Task: estimate the PBEsol result for Al$_3$As$_2$Sb (Imm2, No. 44).
Answer: lowest optical phonon at the zone centre (negative if imaginary) 70.95 cm⁻¹

Task: estimate the r2SCAN result for Sr2Cu6Zn3 (R-3c).
Answer: resistivity times mean free path along worst axis 14.7 ×10⁻¹⁶ Ω m²

Task: estimate the r²SCAN+rVV10 result for TlInS (P2$_1$/m, No. 11).
Answer: field gradient Vzz (Tl) -9.68 ×10²¹ V/m², field gradient's asymmetry (Tl) 0.94, field gradient Vzz (In) -11.4 ×10²¹ V/m², field gradient's asymmetry (In) 0.06, quadrupole coupling size (In) 212 MHz and highest NQR line (In) 35.4 MHz

Task: estimate the r²SCAN+rVV10 result for Pb$_2$CdO$_2$Br$_2$ (C2/m, No. 12).
Answer: theoretical band gap 2.54 eV

Q: What does r2SCAN give for ScNiSb (F-43m, No. 216) (cell parameters taken from LuNiSb)?
A: The mean distance to the nearest neighbour is 2.699 Å and the mean distance from the Sc site to its 4 nearest neighbours is 2.699 Å.

Q: What does r2SCAN give for V$_2$CrNi (P4/mmm, No. 123)?
A: The field gradient Vzz (V) is 2.23 ×10²¹ V/m², the field gradient's asymmetry (V) is 0.04, the quadrupole coupling size (V) is 2.80 MHz, the highest NQR line (V) is 0.600 MHz, the field gradient Vzz (Cr) is -2.65 ×10²¹ V/m² and the field gradient's asymmetry (Cr) is 0.00.

Q: What does r2SCAN give for ZrV$_4$Mo (F-43m, No. 216)?
A: The bulk modulus is 183 GPa.

Q: What does r2SCAN give for Ti$_3$V$_2$Ga$_6$ (Pmmn, No. 59)?
A: The plasma frequency is 2.32 eV, the rms Fermi velocity is 2.25 ×10⁵ m/s, the resistivity times mean free path is 22.5 ×10⁻¹⁶ Ω m², the lowest plasma frequency is 1.83 eV, the highest plasma frequency is 2.95 eV and the resistivity times mean free path along best axis is 14.3 ×10⁻¹⁶ Ω m².